Compound; Symmetry; Theory; Remark; Result
Fe8SnSe18; Pnnm; r2SCAN+rVV10; -; net magnetic moment 0.00 μB/formula unit
Mn2Co12P7; P-6; r²SCAN; -; magnetic moment per formula unit 12.66 μB
cerium tetraboride; P4/mbm; revTPSS; -; magnetic moment 0.00 μB/formula unit
RuNi2Cu; R3m; BLYP; "doubtful; another spin order may be lower"; total spin moment 0.70 μB/formula unit
LiV4O10; P2_1; r2SCAN+U; the magnetic order is undecided; magnetic moment 1.00 μB/formula unit
Heusler Ni2ZrGa; Fm-3m; GGA-PBEsol; -; magnetic moment per formula unit 0.00 μB
Gd3YO6; R-3; r2SCAN+rVV10; -; net magnetic moment 0.00 μB per formula unit
Mn3Pd12Au; P4/mmm; r²SCAN; -; magnetic moment 0.00 μB/formula unit
CoPtPd2; Pmm2; WC; another spin order may be lower; net moment per formula unit 2.98 μB
Na2Lu4Si7CP2N16; Cm; r²SCAN; -; net moment per formula unit 0.00 μB
Co4SiGe3; Im-3m; GGA-PBEsol; another spin order may be lower; total spin moment per formula unit 2.47 μB
MgOsSe4; Pna2_1; r²SCAN; -; magnetic moment 0.00 μB/formula unit
LiZrFe4Co6; P4/mmm; GGA-PBE; -; magnetic moment per formula unit 19.0 μB
PdSnS; Pca21; rev-vdW-DF2; -; total spin moment per formula unit 0.00 μB
MgNiCu4; Cmmm; r²SCAN; -; magnetic moment 0.00 μB/formula unit
L12-ordered CrPt3; -; LAK; in its own antiferromagnetic order; total spin moment 0.00 μB per formula unit
AuNi2; Immm; r2SCAN+rVV10; other calculations of this phase find no net moment; total magnetic moment 1.30 μB/formula unit
AgCoF5; C2/c; r2SCAN+U; -; net magnetic moment 0.00 μB per formula unit
CuIn2Si2N5; P21; r²SCAN; -; total spin moment 0.00 μB/formula unit
Pt5NiCu4; P4/mmm; GGA-PBEsol; -; magnetic moment per formula unit 1.56 μB
TiTaMnIr; F-43m; rMS-RPBEl; doubtful; magnetic moment 0.00 μB per formula unit
SrY2O4; Pnma; HSE; -; net moment 0.00 μB/formula unit
AuMnO2; R-3m; r²SCAN; another spin order may be lower; total magnetic moment 4.0 μB/formula unit
Mn6FeGaO2; Fm-3m; PBEsol+SOC; another spin order may be lower; total magnetic moment 21.51 μB/formula unit
HgTi(BO3)2; R-3; r²SCAN; -; net magnetic moment 0.00 μB per formula unit
Sc2VTe5; P-1; r2SCAN+rVV10; the magnetic order is undecided; net magnetisation per formula unit 0.00 μB
Li4NF; I41/a; HSE; -; net moment per formula unit 0.00 μB
Cs2Rh2NiS4; Fmmm; GGA-PBEsol; -; magnetic moment per formula unit 0.48 μB
NOF3; P-3m1; r2SCAN+D4; -; net moment per formula unit 0.00 μB
Ti2Ni3Zn; P4/mmm; r²SCAN; -; total spin moment 0.00 μB per formula unit
GeSi7O16; P3_121; r²SCAN; -; net moment 0.00 μB/formula unit
PbAs2O6; P-31m; r2SCAN+rVV10; -; magnetic moment 0.00 μB per formula unit